First-principles data

* BiI₃/MoS₂ vdW heterojunction: r2SCAN+rVV10 with HSE06 band edges (remark: this method failed a lab check: barrier for holes) hole barrier from the lower sheet into the upper 0.584 eV
* PtSe₂/WSe₂ vdW heterojunction: r2SCAN+rVV10 with HSE06 band edges (remark: this method failed a lab check: barrier for holes) hole barrier from the lower sheet into the upper 0.549 eV